crystal & space group & theory & result & measured \\
\hline
tetragonal Cs$_3$RuOF$_5$ & I4mm, tetragonal & r2SCAN shifted to the HSE06 gap & RI (long-wavelength limit) 1.61; ε$_{inf}$ 2.58; n(589 nm) 1.62; Δn (long-wavelength limit) 0.117; birefringence at a wavelength of 589 nm 0.131; V-number 45 & - \\
triclinic BaAg$_2$PuCl$_8$ & P$\bar{1}$, triclinic & r2SCAN+rVV10 shifted to the HSE06 gap & RI (long-wavelength limit) 2.00; ε$_{inf}$ 4.01; n(589 nm) 1.81; Δn (long-wavelength limit) 0.292; birefringence at a wavelength of 589 nm 0.394; photon energy at which the direct absorption coefficient reaches 1 μm⁻¹ 1.29 eV & - \\
orthorhombic Mg$_3$GaAs$_3$ & Pnma, orthorhombic & r2SCAN shifted to the HSE06 gap & RI (long-wavelength limit) 3.52; ε$_{inf}$ 12.4; n(589 nm) 4.52; Δn (long-wavelength limit) 0.164; birefringence at a wavelength of 589 nm 0.701; photon energy at which the direct absorption coefficient reaches 1 μm⁻¹ 1.55 eV & - \\
Ag4TiS5 & I4 & r2SCAN shifted to the HSE06 gap & RI (long-wavelength limit) 4.99; ε$_{inf}$ 24.9; n(589 nm) 3.19; Δn (long-wavelength limit) 2.677; birefringence at a wavelength of 589 nm 0.750; photon energy at which the direct absorption coefficient reaches 1 μm⁻¹ 0.58 eV & - \\
Rb2KVF6 & P-1 & r2SCAN+U shifted to the HSE06 gap & RI (long-wavelength limit) 1.45; ε$_{inf}$ 2.10; n(589 nm) 1.46; Δn (long-wavelength limit) 0.002; birefringence at a wavelength of 589 nm 0.002; V-number 86 & - \\
monoclinic AgBiO$_2$ & P2$_1$/m, monoclinic & r2SCAN+rVV10 shifted to the HSE06 gap & RI (long-wavelength limit) 2.40; ε$_{inf}$ 5.77; n(589 nm) 2.56; Δn (long-wavelength limit) 0.156; birefringence at a wavelength of 589 nm 0.216; photon energy at which the direct absorption coefficient reaches 1 μm⁻¹ 2.88 eV & - \\
orthorhombic CsSr$_2$GaO$_4$ & Cmcm, orthorhombic & r2SCAN shifted to the HSE06 gap & RI (long-wavelength limit) 1.81; ε$_{inf}$ 3.28; n(589 nm) 1.84; Δn (long-wavelength limit) 0.016; birefringence at a wavelength of 589 nm 0.017; V-number 36 & - \\
trigonal Gd$_2$SnI$_2$ & P$\bar{3}$m1, trigonal & r2SCAN+rVV10 shifted to the HSE06 gap & RI (long-wavelength limit) 3.73; ε$_{inf}$ 13.9; n(589 nm) 2.13; Δn (long-wavelength limit) 1.149; birefringence at a wavelength of 589 nm 1.515; photon energy at which the direct absorption coefficient reaches 1 μm⁻¹ 0.71 eV & - \\
monoclinic Cd$_2$ZnTe$_3$ & Cc, monoclinic & r2SCAN+rVV10 shifted to the HSE06 gap & RI (long-wavelength limit) 2.70; ε$_{inf}$ 7.31; n(589 nm) 3.05; Δn (long-wavelength limit) 0.011; birefringence at a wavelength of 589 nm 0.018; photon energy at which the direct absorption coefficient reaches 1 μm⁻¹ 1.80 eV & - \\
monoclinic NaGdMgWO$_6$ & P2$_1$, monoclinic & r2SCAN shifted to the HSE06 gap & RI (long-wavelength limit) 2.04; ε$_{inf}$ 4.15; n(589 nm) 2.09; Δn (long-wavelength limit) 0.050; birefringence at a wavelength of 589 nm 0.058; V-number 30 & - \\
hexagonal FeScO$_3$ & - & r2SCAN+U shifted to the HSE06 gap & RI (long-wavelength limit) 2.14; ε$_{inf}$ 4.60; n(589 nm) 2.23; Δn (long-wavelength limit) 0.066; birefringence at a wavelength of 589 nm 0.091; V-number 15 & - \\
trigonal NaAgTcF$_6$ & P$\bar{3}$1c, trigonal & r2SCAN shifted to the HSE06 gap & RI (long-wavelength limit) 1.59; ε$_{inf}$ 2.54; n(589 nm) 1.62; Δn (long-wavelength limit) 0.018; birefringence at a wavelength of 589 nm 0.019; V-number 31 & - \\
HfTi3O8 & P-1 & r2SCAN shifted to the HSE06 gap & RI (long-wavelength limit) 2.35; ε$_{inf}$ 5.52; n(589 nm) 2.43; Δn (long-wavelength limit) 0.118; birefringence at a wavelength of 589 nm 0.137; V-number 23 & - \\
monoclinic CsH$_3$PO$_3$F & P2$_1$/c, monoclinic & r2SCAN+rVV10 shifted to the HSE06 gap & RI (long-wavelength limit) 1.54; ε$_{inf}$ 2.38; n(589 nm) 1.55; Δn (long-wavelength limit) 0.034; birefringence at a wavelength of 589 nm 0.034; V-number 77 & - \\
triclinic MgFe$_2$SbO$_6$ & P1, triclinic & r2SCAN+U shifted to the HSE06 gap & RI (long-wavelength limit) 2.09; ε$_{inf}$ 4.38; n(589 nm) 2.23; Δn (long-wavelength limit) 0.018; birefringence at a wavelength of 589 nm 0.041; photon energy at which the direct absorption coefficient reaches 1 μm⁻¹ 2.67 eV & - \\
cubic ordered CsSn$_{0.5}$Ge$_{0.5}$I$_3$ & Fm$\bar{3}$m, cubic & r2SCAN+rVV10 shifted to the HSE06 gap & RI (long-wavelength limit) 3.00; ε$_{inf}$ 8.99; n(589 nm) 3.02; photon energy at which the direct absorption coefficient reaches 1 μm⁻¹ 0.65 eV; calculated absorption edge offset above E$_g$ 0.06 eV; photon energy at which the direct absorption coefficient reaches 10 μm⁻¹ 1.56 eV & - \\
clinopyroxene CaCoSi$_2$O$_6$ & - & r2SCAN+U shifted to the HSE06 gap & RI (long-wavelength limit) 1.72; ε$_{inf}$ 2.95; n(589 nm) 1.74; Δn (long-wavelength limit) 0.031; birefringence at a wavelength of 589 nm 0.032; V-number 63 & - \\
monoclinic AgBiGe$_2$S$_6$ & C2/c, monoclinic & r2SCAN shifted to the HSE06 gap & RI (long-wavelength limit) 2.79; ε$_{inf}$ 7.79; n(589 nm) 3.27; Δn (long-wavelength limit) 0.107; birefringence at a wavelength of 589 nm 0.198; photon energy at which the direct absorption coefficient reaches 1 μm⁻¹ 2.15 eV & - \\
monoclinic Na$_3$NdTb$_2$S$_6$ & C2/m, monoclinic & r2SCAN shifted to the HSE06 gap & RI (long-wavelength limit) 2.23; ε$_{inf}$ 4.96; n(589 nm) 2.34; Δn (long-wavelength limit) 0.120; birefringence at a wavelength of 589 nm 0.149; V-number 15 & - \\
CsCl-type potassium fluoride & - & r2SCAN shifted to the HSE06 gap & RI (long-wavelength limit) 1.45; ε$_{inf}$ 2.10; n(589 nm) 1.46; V-number 110; photon energy at which the direct absorption coefficient reaches 1 μm⁻¹ 8.95 eV; calculated absorption edge offset above E$_g$ 0.04 eV & KF (Fm-3m): refractive index = 1.36 (mean index), electronic permittivity = 1.85 \\
cubic Ra$_2$LuAmO$_6$ & Fm$\bar{3}$m, cubic & r2SCAN shifted to the HSE06 gap & RI (long-wavelength limit) 2.14; ε$_{inf}$ 4.58; n(589 nm) 2.22; V-number 17; photon energy at which the direct absorption coefficient reaches 1 μm⁻¹ 3.20 eV; calculated absorption edge offset above E$_g$ 0.14 eV & - \\
orthorhombic BaCaGe & Pnma, orthorhombic & r2SCAN shifted to the HSE06 gap & RI (long-wavelength limit) 3.71; ε$_{inf}$ 13.8; n(589 nm) 3.90; Δn (long-wavelength limit) 0.097; birefringence at a wavelength of 589 nm 0.762; photon energy at which the direct absorption coefficient reaches 1 μm⁻¹ 0.70 eV & - \\
rhombohedral Na$_3$TlF$_6$ & R$\bar{3}$, rhombohedral & r2SCAN shifted to the HSE06 gap & RI (long-wavelength limit) 1.43; ε$_{inf}$ 2.05; n(589 nm) 1.45; Δn (long-wavelength limit) 0.034; birefringence at a wavelength of 589 nm 0.036; V-number 50 & - \\